First-principles data

With DFT-r2SCAN, we obtain for Au1 Pd2 W1 [P4/mmm] a η of the EFG at W of 0.00, a main component Vzz of the EFG tensor at Pd of -0.88 ×10²¹ V/m², a η of the EFG at Pd of 0.00, an abs(CQ) for Pd of 14.0 MHz and a maximum palladium nuclear quadrupole resonance (NQR) frequency of 4.21 MHz.
With DFT-r2SCAN, we obtain for Au1 Hf2 Ru1 [P4/mmm] a η of the EFG at Hf of 0.00 and a η of the EFG at Ru of 0.00.
With r2SCAN+U+rVV10, we obtain for Co1 I4 Li2 [I-42m] a η of the EFG at I of 0.48, an abs(CQ) for I of 413 MHz and a maximum iodine nuclear quadrupole resonance (NQR) frequency of 119 MHz.
Calculations on Ga1 Ru1 Y2 [P4/mmm] with DFT-r2SCAN yield a η of the EFG at Ga of 0.00, an abs(CQ) for Ga of 2.61 MHz and a maximum gallium nuclear quadrupole resonance (NQR) frequency of 1.30 MHz.
With DFT-r2SCAN, we obtain for ZnTa2N4 [Fd-3m] a η of the EFG at N of 0.00, an abs(CQ) for N of 0.666 MHz and a maximum nitrogen nuclear quadrupole resonance (NQR) frequency of 0.500 MHz.
With DFT-r2SCAN, we obtain for Au1 La2 Pd6 [P-3m1] a η of the EFG at La of 0.00, a main component Vzz of the EFG tensor at Pd of 10.4 ×10²¹ V/m² and a η of the EFG at Pd of 1.
Calculations on ZrCuGaGe [P4/nmm] with DFT-r2SCAN yield a η of the EFG at Ga of 0.00, an abs(CQ) for Ga of 14.8 MHz, a maximum gallium nuclear quadrupole resonance (NQR) frequency of 7.42 MHz, a main component Vzz of the EFG tensor at Ge of 12.8 ×10²¹ V/m², a η of the EFG at Ge of 0.00 and an abs(CQ) for Ge of 60.5 MHz.
Calculations on In1 Ir2 Te3 [P-3m1] with r2SCAN+rVV10 yield a η of the EFG at In of 0.00, a main component Vzz of the EFG tensor at Te of -8.59 ×10²¹ V/m² and a η of the EFG at Te of 0.72.